We ran DFT-r2SCAN on Y3Mg3RhZn2 [P-62m] and found that its field gradient Vzz (Y) is -3.14 ×10²¹ V/m², its field gradient's asymmetry (Y) is 0.23, its field gradient Vzz (Mg) is 0.70 ×10²¹ V/m², its field gradient's asymmetry (Mg) is 0.25, its quadrupole coupling size (Mg) is 3.35 MHz and its highest NQR line (Mg) is 0.994 MHz.